Calculated properties

formula; space group; theory; unit cell volume (16 atoms) [Å³]
Cd3Hg5S7Se; P3m1; PET-OMat-S (machine-learned potential); 433.9